EuRhSi3 (space group I4mm) was studied in r2SCAN, where its net magnetization equals 0.00 μB/atom.